DFT results

Within GGA-PBEsol, BaAg2SiS3Se (space group Cm, #8) is found to have a volume of 22.9 Å³ per atom. Within r²SCAN, RbK2AsO4 (space group I-42m, #121) is found to have a volume of 19.2 Å³ per atom. Within r2SCAN with HSE06 band edges, a lithium monovacancy (VLi) in Li2SrGeS4 (space group I-42m, #121) (remark: further charges may be stable) is found to have a unpaired electrons (charge +1) of 0.00, a unpaired electrons (charge 0) of 1 and a unpaired electrons (charge -1) of 0.00. Lithium at an interstitial site (Li_i) in beta-Y(BH4)3 was studied in r2SCAN with HSE06 band edges, where its unpaired electrons (charge +1) equals 0.00 and its unpaired electrons (charge 0) equals 1. Within r2SCAN+rVV10, SrMo2O5(SeO3)2 (space group P-1, #2) is found to have an elastic constant (C44) of 38.6 GPa, an elastic constant (C55) of 23.2 GPa, an elastic constant (C66) of 25.6 GPa, an elastic constant (C14) of 4.8 GPa, an elastic constant (C15) of 10.1 GPa and an elastic constant (C16) of 10.7 GPa. Within r2SCAN+rVV10, C6H4I2N2O2 (space group P21/c, #14) is found to have an energy above hull of 479 meV/atom, a cohesive energy of 4.59 eV/atom, a density of 2.85 g/cm³ and a formation energy with spin-orbit coupling of 0.028 eV/atom. Within HSE, Ba2RhO4 (space group I41/acd, #142) is found to have a theoretical gap of one spin of 1.07 eV. TaNb3Pt (space group Cm, #8) was studied in GGA-PBEsol, where its bulk modulus equals 213 GPa.